Compound; Space group; Functional; Remark; Result
W3Mn; Cmmm; r²SCAN+rVV10; -; "volume of the conventional unit cell 120.0 Å³; number of formula units Z 2; volume per atom 15.00 Å³"
Mg3CdZr4Zn4; I4mm; SevenNet-l3i5 (machine-learned potential); doubtful: it relaxed to a cell whose proportions differ from the given one's by over 8%; volume of the conventional unit cell (24 atoms) 480.6 Å³
Cu₆AlGa; Pmm2, #25; DFT-PBEsol; -; "volume of the conventional unit cell 96.11 Å³; number of formula units Z 1"
Bi-IV; -; DFT-PBE; -; "volume of the conventional unit cell 520.1 Å³; number of atoms in the cell 16"
NaIn; R3̄m, #166; PBE+D3(BJ); -; volume of the conventional unit cell (hexagonal axes, 6 atoms) 158.6 Å³
CaNd₃Pt₈; R3m, #160; DFT-r2SCAN; -; "volume of the conventional unit cell (hexagonal axes) 691.9 Å³; number of formula units Z 3"
rutile TiO₂; -; AM05; -; volume of the conventional unit cell (6 atoms) 62.32 Å³
Rb3ScBr6; P21/c; r²SCAN+rVV10; -; volume of the conventional unit cell (40 atoms) 1375 Å³